* NaRu<sub>6</sub>P<sub>4</sub> in P-6m2: r2SCAN meta-GGA D<sub>calc</sub> 8.31 g/cc, formation energy with respect to competing phases 35 meV atom⁻¹, E<sub>coh</sub> per atom 5.30 eV/atom, DOS at E<sub>F</sub> 0.45 per eV per atom
* ThTcAl in Imma: r2SCAN+rVV10 D<sub>calc</sub> 10.03 g/cc, formation energy with respect to competing phases 46 meV atom⁻¹, E<sub>coh</sub> per atom 5.96 eV/atom, DOS at E<sub>F</sub> 0.80 per eV per atom
* SrAs<sub>2</sub>O<sub>6</sub> in P6<sub>3</sub>/mcm: r2SCAN meta-GGA D<sub>calc</sub> 4.94 g/cc, formation energy with respect to competing phases -94 meV atom⁻¹, E<sub>coh</sub> per atom 4.67 eV/atom
* tetragonal RbCrF3 perovskite in I4/mcm: r2SCAN+U D<sub>calc</sub> 4.21 g/cc
* CaB4O7 in C2: r2SCAN meta-GGA D<sub>calc</sub> 3.33 g/cc, E<sub>coh</sub> per atom 6.68 eV/atom
* InSn<sub>2</sub>Ge<sub>2</sub>Te in P-3m1: r2SCAN+rVV10 D<sub>calc</sub> 5.60 g/cc, formation energy with respect to competing phases 19 meV atom⁻¹, E<sub>coh</sub> per atom 3.49 eV/atom
* Ba<sub>2</sub>Y<sub>2</sub>Sc<sub>4</sub>O<sub>11</sub> in Amm2: DFT (PBE) D<sub>calc</sub> 5.01 g/cc, formation energy with respect to competing phases 86 meV atom⁻¹, E<sub>coh</sub> per atom 6.60 eV/atom
* Ir<sub>4</sub>Pd<sub>3</sub>Au<sub>3</sub> in Pmmn, 2 + 2 superlattice: DFT (PBEsol) D<sub>calc</sub> 18.54 g/cc, avg. NN distance r<sub>NN</sub> 2.693 Å, lattice constant a 2.754 Å, cell parameter along the b axis 13.79 Å, c lattice constant 7.919 Å, mean separation ⟨d⟩ between palladium and its 12 closest neighbors 2.743 Å